Task: give the experimental result for Nb6Ni16Si7 (G phase, Mg6Mn23 type, Fm-3m, 116 atoms per cell).
Answer: unit cell volume 1420 Å³, or 12.24 Å³ per atom